- 4H-AlN, H in an interstitial position: hybrid DFT (HSE06) transition level (+/−) above Ev 3.06 eV, transition level (+/−) below Ec 2.25 eV
- Cu₂MoSe₄ (P4̄2m, #111), Ta substitutional on Mo: r²SCAN+rVV10 with HSE06 band edges acceptor level (0/−) above Ev 0.13 eV, acceptor level (0/−) below Ec 1.22 eV
- perovskite CaSnO₃, antisite Sn on the Ca sublattice: DD-RSH-CAM (remark: further charges may be stable) transition level (2+/0) above Ev 4.10 eV, transition level (2+/0) below Ec 1.39 eV
- IrAs3 (Im-3), Te on As's site: r²SCAN with HSE06 band edges (remark: further charges may be stable) transition level (+/−) above Ev 0.25 eV, transition level (+/−) below Ec 0.50 eV
- Rb₂SbB₃O₈ (P2₁/c, #14), Si substitutional on Sb: hybrid DFT (HSE06) (remark: further charges may be stable) acceptor level (0/−) above Ev 1.90 eV, acceptor level (0/−) below Ec 3.77 eV
- Sr₂MgH₆ (P3̄m1, #164), Al substitutional on Mg: r²SCAN with HSE06 band edges donor level (+/0) above Ev 3.70 eV, donor level (+/0) below Ec 0.02 eV
- wolframite-type InVO₄ (P2/c, #13), Mo substitutional on vanadium: r²SCAN with HSE06 band edges (remark: further charges may be stable) donor level (+/0) above Ev 2.71 eV
- K₂MgH₄ (I4/mmm, #139), K interstitial: r²SCAN with HSE06 band edges donor level (+/0) above Ev 4.15 eV, donor level (+/0) below Ec 0.36 eV